Computed values

Sr2ZnCd3Al2Si2 (C2) | PET-OMAD-S (machine-learned potential) | volume of the unit cell: 431.9 Å³ | number of formula units Z: 2
Sc3Sb2Se (C2/m) | r2SCAN+rVV10 | volume of the unit cell (Z = 4): 563.8 Å³ | volume per atom: 23.49 Å³
Rb2N2F (C2/m) | r2SCAN | volume of the unit cell (Z = 2): 215.2 Å³
InSbSe3 (R3m) | vdW-DF-cx | volume of the unit cell (hexagonal axes, Z = 3): 387.1 Å³